DFT results

Co3Cr4P6O24 (P-1) by r2SCAN+DMFT at 600 K with no U on the anions, paramagnetic, at long wavelengths → long-wavelength index of refraction from dynamical mean-field theory 1.829
MnBiBa2S5 (Cmc21), temperature: 300 K by r2SCAN+rVV10 → median speed of heat-carrying phonons along the highest-κ direction 1.5 km/s, median relaxation time of heat-carrying phonons along the highest-κ direction 6.4 ps
RaFe2OS2 (Pmmn) by r2SCAN → calculated energy band gap 1.1 eV
NiLa4 (I4/m) by r2SCAN → electronic DOS at the Fermi energy 0.98 per eV per atom
anti-bixbyite Mg3P2(110) on top of tetragonal InGaAs2(112) [zincblende (110)] by r2SCAN+rVV10 with HSE06 band edges → barrier height for holes going from Mg3P2 to InGaAs2 -1.10 eV, barrier height for electrons going from InGaAs2 to Mg3P2 0.572 eV
Hf2AlC MAX phase (P63/mmc) by HSE06 → ΔEf -0.8 eV/atom
Sr2Co(SeO3)3 (P-1) by r2SCAN+U → compression modulus 47 GPa
vertical BiI3/WSe2 heterostructure of monolayers by r2SCAN+rVV10 → interlayer binding energy 12.2 meV/Å^2, vdW gap width 3.66 Å, interface dipole -0.0240 eV
Ga2Co2Ir2MnHf (P-4m2) by mBEEF (remark: doubtful: it includes the strain energy of another functional's geometry) → ΔEf -0.7 eV/atom
Fe2NbMg (Fm-3m) by AM05 → volume 13 Å3/atom
CrVO4-type TiPO4, temperature: 300 K by r2SCAN+U → Λ_median of heat-carrying phonons 42 nm, median vg (heat carriers) 4.0 km/s, median relaxation time of heat-carrying phonons 9.8 ps
Bi2Mg2Ca (P-3m1), oxygen at the bismuth position by HSE06 → transition level ε(0/1+) measured from the VBM 0.57 eV, transition level ε(0/1+) measured down from the CBM 0.54 eV, transition level ε(1−/0) measured from the VBM 0.81 eV, transition level ε(1−/0) measured down from the CBM 0.31 eV
Ca3Fe2Zr2SiO12 (I41/acd) by r2SCAN+U shifted to the HSE06 gap → long-wavelength limit of the optical refractive index n∞ 1.92, electronic dielectric constant 3.68, refractive index at 589 nm 1.96, zero-frequency electronic birefringence Δn(0) 0.007, birefringence Δn at 589 nm 0.010, Abbe no. 31
Fe2V3 (C2/m) by r2SCAN+rVV10 → ΔEf 0.1 eV/atom
MoCrSe4 (P-6m2), temperature: 300 K by r2SCAN+rVV10 (remark: metallic, and in good metals electrons carry most of the heat; the lattice part leaves out scattering by electrons, so may be too high) → lattice contribution to the thermal conductivity along a within one grain of size 100 nm 20 W m⁻¹ K⁻¹, b-axis lattice thermal conductivity of a single 100 nm grain 20 W m⁻¹ K⁻¹, lattice thermal conductivity κL of an individual 100 nm crystallite along the c axis 0.43 W m⁻¹ K⁻¹
α-W(110) grown on tetragonal AgGaS2(110) by r2SCAN+rVV10 (remark: this method failed a lab check: work of separation) → interface separation energy 2.76 J/m^2
Al2S3 (C2/m), (001) plane strained biaxially by -3% by r2SCAN+D3(BJ) → lowest optical-branch frequency at the BZ center (negative for an imaginary mode) 62.67 1/cm
BiAuCaBa (F-43m) by r2SCAN and r2SCAN+rVV10 → maximum polar-mode LO frequency ωLO 143 1/cm
Mn2MoNb3 (P4/mmm) by r2SCAN → unscreened free-carrier plasma energy ħω_p 3.74 eV, minimum unscreened plasma energy over polarizations 1.98 eV, first (lowest) plasmon energy 12.19 eV, negative of the ratio of the real to the imaginary part of the permittivity at 633 nm 0.09, αs (opaque sample) 36 %, visible light transmittance of a 10 nm film 16 %
InGaSnO5 (P2/m) by r2SCAN → κL along a at 300 K (BTE, r2SCAN) 9.35 W m⁻¹ K⁻¹, κ_lat,b (300 K, BTE, r2SCAN) 24.47 W m⁻¹ K⁻¹, phonon thermal conductivity along the c axis at 300 K from r2SCAN Boltzmann transport calculations 7.90 W m⁻¹ K⁻¹, r2SCAN BTE mean free path Λ50 at 50% thermal conductivity accumulation at 300 K 92.8 nm, directionally averaged lattice thermal conductivity κl at 300 K for a monoisotopic composition (Peierls–Boltzmann equation, r2SCAN) 14.23 W m⁻¹ K⁻¹, proportion of heat-carrying phonon scattering due to four-phonon interactions in an r2SCAN BTE calculation at 300 K 5.0 %
ordered Ga0.8Al0.2 (P4/mmm) by r2SCAN → Fermi-level DOS projected onto Ga 4s orbitals (per eV per Ga atom) 0.076, Fermi-level DOS projected onto Ga 4p orbitals (per eV per Ga atom) 0.33, Fermi-level DOS projected onto Al 3p orbitals (per eV per Al atom) 0.17
C8H6BrN3O2 (P-1) by r2SCAN → r2SCAN band gap without spin-orbit coupling 2.99 eV
TlRb2Cl3 (Immm) by r2SCAN+rVV10 → band gap pressure coefficient -43.4 meV/GPa, calculated change in band gap per unit volumetric strain 0.89 eV, calculated rate of change of the minimum vertical gap with the natural logarithm of volume 0.76 eV, hydrostatic bulk modulus 20.6 GPa
N2S3Cl2 (P21), sheet, 1 layer by HSE06+D3 → cleavage energy 0.2 J/m^2
Sn3PbTe4 (Cmmm), p-type conduction by HSE06 with spin–orbit coupling → maximum S²σ/τ at 300 K 52 ×10¹⁰ W/(m K² s), maximum S²σ/τ at 600 K 110 ×10¹⁰ W/(m K² s), maximum S²σ/τ at 900 K 160 ×10¹⁰ W/(m K² s)
Co6BGe2 (P-62m) by PET-OMat-S (machine-learned potential) → compression modulus 189 GPa
Pd2Ni3Ta (Cmmm) by r2SCAN → worst-axis resistivity scaling figure of merit ρ0 × λ 21.8 ×10⁻¹⁶ Ω m²
C16H16N2O5S (P21) by r2SCAN+rVV10 → CBM effective mass 4.40 mₑ
K3BN2 (R-3c) by r2SCAN → EFG tensor eigenvalue Vzz for K -2.38 ×10²¹ V/m², EFG asymmetry parameter η at the K site 0.52, magnitude of e²qQ/h at the K site 3.47 MHz, max. NQR freq. (K) 1.81 MHz, EFG tensor eigenvalue Vzz for B -3.42 ×10²¹ V/m², EFG asymmetry parameter η at the B site 0.00
Ga2PdRhLa (I-4m2) by r2SCAN → ε″ (interband, 0.5 eV) 50, ε″ (interband, 0.75 eV) 46, ε″ (interband, 1 eV) 32, ε″ (interband, 1.25 eV) 22, ε″ (interband, 1.5 eV) 18, ε″ (interband, 2 eV) 15
WN2 (P6422), (10-10) surface plane by r2SCAN → valence band maximum below the vacuum level 6.3 eV
Al2O3/largely disordered Be3Sc interface, interfacial oxygen 2 nm⁻² by r2SCAN with HSE06 band edges (remark: a learned potential made the glass; doubtful) → Schottky barrier to the valence band 4.957 eV